Simulation summary

crystal, space group, theory, result
RbEuSiS₄, P2₁2₁2₁, r2SCAN+rVV10, net magnetization 0.38 T; spin polarization at the Fermi level 100 %
LaMg₂Ni₉, R-3m, r²SCAN, net magnetization 0.23 T; spin polarization at the Fermi level -50 %
La5ScZn4, P4/mmm, r²SCAN, net magnetization 0.014 T; spin polarization at the Fermi level 12 %
Cs₃Ca₂PuO₆, C2/m, r²SCAN, net magnetization 0.16 T
Ca₆AgSi₂, Immm, r²SCAN, net magnetization 0.019 T; spin polarization at the Fermi level 48 %
Sr3Ca2Sb3, P63/mcm, r2SCAN+rVV10, net magnetization 0.043 T
Tl₂ZnNp₃O₁₂, P-1, r2SCAN+U, net magnetization 0.036 T
CaRuO₃, R-3c, r²SCAN, net magnetization 0.41 T; spin polarization at the Fermi level -100 %